Calculated properties

Task: estimate the DFT (r2SCAN) result for Hf3Zr2Rh3 (Immm).
Answer: mean Bader effective charge QB of Hf 1.35 e, mean Bader effective charge QB of Zr 0.61 e and mean Bader effective charge QB of Rh -1.76 e

Q: What does DFT (r2SCAN) give for MgScGaS4 (Pnma)?
A: The mean Bader effective charge QB of Mg is 1.71 e, the mean Bader effective charge QB of Sc is 1.90 e, the mean Bader effective charge QB of Ga is 1.32 e and the mean Bader effective charge QB of S is -1.23 e.

Q: What does r2SCAN+rVV10 give for SrCaPtAl (R3m)?
A: The mean Bader effective charge QB of Sr is 1.11 e, the mean Bader effective charge QB of Ca is 0.94 e, the mean Bader effective charge QB of Pt is -3.24 e and the mean Bader effective charge QB of Al is 1.20 e.

Q: What does r2SCAN+U give for LaNiO3 (R-3c)?
A: The mean Bader effective charge QB of La is 2.16 e, the mean Bader effective charge QB of Ni is 1.44 e and the mean Bader effective charge QB of O is -1.20 e.

Q: What does r2SCAN+rVV10 give for BaSrMgCl6 (P-31c)?
A: The mean Bader effective charge QB of Ba is 1.65 e, the mean Bader effective charge QB of Sr is 1.63 e, the mean Bader effective charge QB of Mg is 1.75 e and the mean Bader effective charge QB of Cl is -0.84 e.

Q: What does DFT (r2SCAN) give for hexagonal Laves phase MgIr2?
A: The mean Bader effective charge QB of Mg is 1.66 e and the mean Bader effective charge QB of Ir is -0.83 e.

Q: What does DFT (r2SCAN) give for CaTi(BO3)2 (R-3)?
A: The mean Bader effective charge QB of Ca is 1.67 e, the mean Bader effective charge QB of Ti is 2.43 e, the mean Bader effective charge QB of B is 2.42 e and the mean Bader effective charge QB of O is -1.49 e.

Q: What does DFT (r2SCAN) give for Sc2ZrAl3 (Imma)?
A: The mean Bader effective charge QB of Sc is 1.25 e, the mean Bader effective charge QB of Zr is 0.73 e and the mean Bader effective charge QB of Al is -1.07 e.

Task: estimate the DFT (r2SCAN) result for LiLaBiH (P4/nmm).
Answer: mean Bader effective charge QB of Li 0.86 e, mean Bader effective charge QB of La 1.62 e, mean Bader effective charge QB of Bi -1.80 e and mean Bader effective charge QB of H -0.68 e

Q: What does DFT (r2SCAN) give for Mg5Ir2AgIn2 (P4/mbm)?
A: The mean Bader effective charge QB of Mg is 1.49 e, the mean Bader effective charge QB of Ir is -2.74 e, the mean Bader effective charge QB of Ag is -1.68 e and the mean Bader effective charge QB of In is -0.15 e.

Task: estimate the r2SCAN+rVV10 result for Pb7SBr12 (R-3).
Answer: mean Bader effective charge QB of Pb 1.17 e, mean Bader effective charge QB of S -1.08 e and mean Bader effective charge QB of Br -0.59 e

Q: What does DFT (r2SCAN) give for Ce2RhN3 (Immm)?
A: The mean Bader effective charge QB of Ce is 1.93 e, the mean Bader effective charge QB of Rh is 0.47 e and the mean Bader effective charge QB of N is -1.44 e.

Task: estimate the r2SCAN+rVV10 result for C10H8AgCuN5O8 (P-1).
Answer: mean Bader effective charge QB of Ag 0.68 e, mean Bader effective charge QB of Cu 1.23 e, mean Bader effective charge QB of C 0.81 e, mean Bader effective charge QB of O -0.99 e, mean Bader effective charge QB of N -0.85 e and mean Bader effective charge QB of H 0.28 e

Q: What does r2SCAN+rVV10 give for C6H18FeHgN4Sb2Se5 (P-1)?
A: The mean Bader effective charge QB of N is -1.16 e, the mean Bader effective charge QB of H is 0.16 e, the mean Bader effective charge QB of Hg is 0.38 e, the mean Bader effective charge QB of Fe is 1.25 e, the mean Bader effective charge QB of Sb is 0.93 e and the mean Bader effective charge QB of C is 0.32 e.

Q: What does DFT (r2SCAN) give for Sc3Au2Zn (P-3m1)?
A: The mean Bader effective charge QB of Sc is 1.60 e, the mean Bader effective charge QB of Au is -1.95 e and the mean Bader effective charge QB of Zn is -0.91 e.

Task: estimate the r2SCAN+rVV10 result for ordered HgSe0.5S0.5 (P-4m2).
Answer: mean Bader effective charge QB of Hg 0.51 e, mean Bader effective charge QB of Se -0.43 e and mean Bader effective charge QB of S -0.59 e

Q: What does r2SCAN+rVV10 give for ZnSb2 (P4_32_12)?
A: The mean Bader effective charge QB of Zn is 0.31 e and the mean Bader effective charge QB of Sb is -0.16 e.

Q: What does DFT (r2SCAN) give for Zr2Rh2In (P4/mbm)?
A: The mean Bader effective charge QB of Zr is 1.61 e, the mean Bader effective charge QB of Rh is -1.50 e and the mean Bader effective charge QB of In is -0.21 e.

Q: What does DFT (r2SCAN) give for alpha-uranium?
A: The mean Bader effective charge QB of U is 0.00 e.

Task: estimate the DFT (r2SCAN) result for rhombohedral sodium niobate (R3c).
Answer: mean Bader effective charge QB of Na 0.89 e, mean Bader effective charge QB of Nb 2.87 e and mean Bader effective charge QB of O -1.25 e

Q: What does r2SCAN+rVV10 give for BaAuBi (P63/mmc)?
A: The mean Bader effective charge QB of Ba is 1.35 e, the mean Bader effective charge QB of Au is -0.82 e and the mean Bader effective charge QB of Bi is -0.53 e.

Task: estimate the r2SCAN+rVV10 result for Tl3IBr2 (P-3m1).
Answer: mean Bader effective charge QB of Tl 0.64 e, mean Bader effective charge QB of I -0.59 e and mean Bader effective charge QB of Br -0.67 e

Task: estimate the DFT (r2SCAN) result for Pd5Cu6Au (Immm).
Answer: mean Bader effective charge QB of Pd -0.25 e, mean Bader effective charge QB of Cu 0.27 e and mean Bader effective charge QB of Au -0.38 e

Task: estimate the DFT (r2SCAN) result for Sc4ZrAu5 (Pmmm).
Answer: mean Bader effective charge QB of Sc 1.66 e, mean Bader effective charge QB of Zr 1.51 e and mean Bader effective charge QB of Au -1.63 e

Task: estimate the r2SCAN+rVV10 result for Rb2LiAlAs2 (Ibam).
Answer: mean Bader effective charge QB of Rb 0.72 e, mean Bader effective charge QB of Li 0.87 e, mean Bader effective charge QB of Al 1.97 e and mean Bader effective charge QB of As -2.14 e

Task: estimate the DFT (r2SCAN) result for Mn3Pd12Pt (P4/mmm).
Answer: mean Bader effective charge QB of Mn 0.97 e, mean Bader effective charge QB of Pd -0.22 e and mean Bader effective charge QB of Pt -0.24 e

Task: estimate the r2SCAN+rVV10 result for Ba2AgSi (R3m).
Answer: mean Bader effective charge QB of Ba 0.96 e, mean Bader effective charge QB of Ag -0.64 e and mean Bader effective charge QB of Si -1.10 e

Q: What does r2SCAN+U give for Zn2GaV3O8 (R-3)?
A: The mean Bader effective charge QB of Zn is 1.34 e, the mean Bader effective charge QB of Ga is 1.98 e, the mean Bader effective charge QB of V is 1.93 e and the mean Bader effective charge QB of O is -1.31 e.

Q: What does DFT (r2SCAN) give for TiCrGe (I4/mmm)?
A: The mean Bader effective charge QB of Ti is 1.28 e, the mean Bader effective charge QB of Cr is 0.33 e and the mean Bader effective charge QB of Ge is -1.61 e.

Task: estimate the DFT (r2SCAN) result for La5Si3P (P6_3/mcm).
Answer: mean Bader effective charge QB of La 1.45 e, mean Bader effective charge QB of Si -1.87 e and mean Bader effective charge QB of P -1.64 e

Task: estimate the DFT (r2SCAN) result for Ba2Zn4InGe3 (P-4m2).
Answer: mean Bader effective charge QB of Ba 1.23 e, mean Bader effective charge QB of Zn 0.02 e, mean Bader effective charge QB of In -0.12 e and mean Bader effective charge QB of Ge -0.80 e

Q: What does DFT (r2SCAN) give for Pa4VO10 (R-3m)?
A: The mean Bader effective charge QB of Pa is 2.78 e, the mean Bader effective charge QB of V is 1.88 e and the mean Bader effective charge QB of O is -1.30 e.